Simulation summary

formula, symmetry, case, lab value, method, remark, result
KCaCoCl5, C2/c, -, -, r2SCAN+U+rVV10 shifted to the HSE06 gap, -, refractive index in the long-wavelength limit 1.64; clamped-ion dielectric permittivity ε(∞) 2.68; n at 589 nm 1.66; Δn(λ → ∞) 0.019; optical birefringence at 589 nm 0.020; V-number 42
InPSe2S2(100) surface, C2, S termination above Se, -, r2SCAN+rVV10, -, calculated Eg(surface) 2.10 eV
ZnBe3Se4, P-43m, Se vacancy, -, r2SCAN with HSE06 band edges, further charges may be stable, "zero-phonon line (ZPL) for electron capture at q = +2 1.97 eV; structural relaxation energy after a defect of charge +2 captures an electron 0.74 eV; mean energy of the phonons coupled to electron capture by a center of charge +2 21 meV; lower bound on the electron–phonon coupling strength (Huang–Rhys S) for electron capture at defect charge +2 34.6; classical NMP barrier (e⁻ capture, initial charge state +2) 0.51 eV; luminescence band maximum for radiative capture of an electron by the defect with charge +2 1.23 eV"
Y2HfN3, Immm, -, -, DFT (r2SCAN), -, cell volume per atom 13 Å³/atom
Ag15ZnIn4, P4/mmm, -, -, DFT (r2SCAN), -, silver 4d density of states at the Fermi energy per eV per silver atom 0.044; zinc 3d density of states at the Fermi energy per eV per zinc atom 0.004; indium 5s density of states at the Fermi energy per eV per indium atom 0.11; indium 5p density of states at the Fermi energy per eV per indium atom 0.55
NaGa3SnP4(10-13) surface, P3m1, -, -, r2SCAN+rVV10, may be polar, surface formation energy 1.0 J/m2
LiTlMoCl6, C2, -, -, r2SCAN+U+rVV10, -, VBM offset between the two spin channels 0.14 eV; CBM offset between the two spin channels 1.30 eV
Cu2ScAlO4, P-3m1, at a temperature of 600 K, -, DFT (r2SCAN), -, κL along a 6.8 W/(m K); phonon thermal conductivity along b 6.8 W/(m K); lattice thermal conductivity along the c axis 11 W/(m K)
BeTe, F-43m, -, "electronic permittivity = 7 (zinc blende, 298 K, infrared reflection), refractive index = 2.65 (at 589 nm)", PBEsol+D3(BJ), -, average ε∞ 7.619; orientationally averaged refractive index in the long-wavelength limit 2.760; refractive index difference ne − no 0.000
PdSeO4, C2/c, -, -, DFT (r2SCAN), -, cell volume per atom 15 Å³/atom
Bi12FeO20, I222, -, -, r2SCAN+U, -, average QTAIM charge of Bi 1.89 e; average QTAIM charge of Fe 1.80 e; average QTAIM charge of O -1.22 e
Hf7ZrO16, I-4m2, conduction-band electrons, -, r2SCAN with spin–orbit coupling, -, thermopower S with 1e+18 carriers/cm³ at 300 K -594 μV K⁻¹; thermopower S with 1e+19 carriers/cm³ at 300 K -397 μV K⁻¹; thermopower S with 1e+20 carriers/cm³ at 300 K -212 μV K⁻¹; thermopower S with 1e+21 carriers/cm³ at 300 K -80 μV K⁻¹
K3WN3, Cmcm, -, -, DFT (r2SCAN), -, calculated band gap 1.9 eV
Cs2Ag3Cu3Ge8Si6S24, R3, -, -, hybrid DFT (HSE06), -, calculated band gap 2.8 eV
Sr2Co(SeO3)3, P-1, -, -, r2SCAN+U, -, E_above_hull 0.0 meV per atom; crystallographic density Dx 4.49 g/cm3
Cs4Rb2O, P21/m, (110) surface, -, DFT (r2SCAN), -, surface formation energy 0.1 J/m2